First-principles data

compound & symmetry & system & functional & remark & result \\
\hline
C$_8$H$_2$ClIN$_2$S$_2$Se$_2$ & No. 7 & - & r2SCAN+rVV10 & - & E_above_hull 431 meV/atom; atomisation energy per atom 4.72 eV atom⁻¹; theoretical density 2.86 g/cm³; E$_{form}$ (SOC) 0.291 eV atom⁻¹ \\
ZnGdKS$_3$ & No. 63 & - & DFT-HSE06 & - & theoretical smallest direct gap 3.72 eV \\
ZrAg$_2$Fr$_2$Se$_4$ & No. 21 & - & r2SCAN+rVV10 & - & average Bader volume per Fr atom 41.2 Å^3; average Bader volume per Ag atom 23.4 Å^3; average Bader volume per Zr atom 15.0 Å^3; average Bader volume per Se atom 36.0 Å^3 \\
Pd6AuSn2 & C2/m & - & DFT-r2SCAN & - & average volume per atom 16.3 Å³ per atom \\
Cu2CdSnSe2S2 & C2 & - & DFT-r2SCAN & - & Sn 5p orbital occupancy per atom 2.0; Se 4p orbital occupancy per atom 4.8; barycentre of the filled part of the Se 4p band referenced to the valence band edge E$_v$ -3.52 eV; S 3p orbital occupancy per atom 4.9; barycentre of the filled part of the S 3p band referenced to the valence band edge E$_v$ -4.06 eV \\
P6/mmm LaGa2(10-12) on P63/mmc SrIn2P2(10-10) & - & - & r2SCAN+rVV10 & this method failed a lab check: work of separation & work of separation per unit area 1.96 J/m^2 \\
SrB$_2$PtO$_6$ & No. 148 & P = 6 GPa & DFT-PBEsol & - & average volume per atom 10.9 Å³ per atom \\
Sn$_3$Cs$_2$Sb$_2$S$_{10}$ & No. 14 & - & r2SCAN+rVV10 & - & EFG tensor eigenvalue V$_{zz}$ for Cs -8.95 ×10²¹ V/m²; η$_Q$(Cs) 0.06; magnitude of C$_Q$(Cs) 0.742 MHz; max. NQR freq. (Cs) 0.159 MHz; EFG tensor eigenvalue V$_{zz}$ for Sb -26.9 ×10²¹ V/m²; η$_Q$(Sb) 0.35 \\